With derived from a search for surface states (r2SCAN), we obtain for Al2GeTe (space group I-42d) (remark: may differ on a face or cut of like energy) a share of the crystal's semilocal gap that the face keeps of 64 %.